crystal & symmetry & theory & net magnetic moment [μB per atom] \\
\hline
RbBaCoH$_{6}$ & F$\bar{4}$3m, #216 & r2SCAN meta-GGA & 0.0 \\